HfNBr/MoTe2 vdW heterojunction by r²SCAN+rVV10 => binding energy 15.10 meV/Å², spacing 3.706 Å, interface dipole -0.102 eV
CdSn4Se5 [I4/m] by vdW-DF3-opt1 => volume 26.0 Å³/atom
Sr2ZnS3 [Pnma], S vacancy, site 4c at 0.37 0.25 0.57 by r²SCAN with HSE06 band edges (remark: further charges may be stable) => transition level above valence band (+2/+1) 1.76 eV, transition level below conduction band (+2/+1) 1.62 eV, transition level above valence band (+1/0) 1.86 eV, transition level below conduction band (+1/0) 1.52 eV
A15 Ti3Ir(321) surface [Pm-3n] by r2SCAN => work function 3.66 eV
Ca2NiPtGa [Imm2], at 6 GPa by r2SCAN => density of states within about 0.2 eV of the Fermi level 0.466 states/eV per atom
IrPS [P213], V(Ir) defect by r²SCAN with HSE06 band edges (remark: further charges may be stable) => transition level above valence band (0/-1) 1.45 eV, transition level below conduction band (0/-1) 1.26 eV, transition level above valence band (-1/-2) 1.82 eV, transition level below conduction band (-1/-2) 0.89 eV, transition level above valence band (-2/-3) 2.10 eV, transition level below conduction band (-2/-3) 0.62 eV
Au4HgSb12 [Im-3] by a learned potential, on a structure that the potential relaxed and DFT didn't => volume by a learned potential, on a structure that it relaxed and DFT didn't 26.62 Å³ per atom, formation energy by a learned potential, on a structure that it relaxed and DFT didn't 0.026 eV per atom, energy above rivals by a learned potential, on a structure that it relaxed and DFT didn't 61 meV per atom
Ti2Pd2AlSb [I-42d] by r2SCAN => quadrupole coupling size (Al) 0.841 MHz, highest NQR line (Al) 0.252 MHz, field gradient Vzz (Sb) 1.17 ×10²¹ V/m², field gradient's asymmetry (Sb) 0.00, quadrupole coupling size (Sb) 15.4 MHz, highest NQR line (Sb) 4.61 MHz
SbTe2Se6(40-1) surface [C2/m], outermost layer Se, subsurface Te, Se, Se and Sb by r²SCAN+rVV10 => outer atoms move out from slab middle (Se) -1.05 Å
LiAgCu [P3m1] by PBEsol => energy of formation 0.02 eV/atom
Cs2KAlCl6 [Fm-3m] by r2SCAN => density 2.999 g/cm³, mean distance to the nearest neighbour 2.690 Å, lattice constant a 10.64 Å, mean distance from the Al site to its 6 nearest neighbours 2.337 Å
Cs2HfSe3 [Cmcm] by HSE06 => theoretical least direct gap 2.37 eV, theoretical band gap with spin-orbit coupling 2.34 eV, theoretical least direct gap with spin-orbit coupling 2.34 eV
Sn6As2Se3S [C2/m], 119Sn Mössbauer spectrum by r²SCAN+rVV10 => mean isomer shift against CaSnO3 or SnO2 3.24 mm/s
wolframite-type MnMoO4 [P2/c] by r²SCAN+U with the gap of HSE06, with independent particles => film's extinction coefficient k at 193 nm 1.21, film's refractive index n at 193 nm 1.97
Y2AlS [Cmcm] by r2SCAN => resistivity times mean free path along worst axis 35.9 ×10⁻¹⁶ Ω m²
SnP2 [Cmmm] by r2SCAN => nearest neighbours (P–P) 2.15 Å, nearest neighbours (Sn–P) 2.84 Å